Simulation summary

Within DFT (LDA), Pt3Cd (space group Pm-3m) (+1.6% biaxial strain in the (001) plane) is found to have a lowest optical phonon at the zone centre (negative if imaginary) of 104.7 cm⁻¹.